Co4Ni2Rh3 in C2/m; r2SCAN with spin–orbit coupling; μ₀M_spin 1.29 T
CrWMoO6 in P-31c; r2SCAN with spin–orbit coupling; μ₀M_spin 0.70 T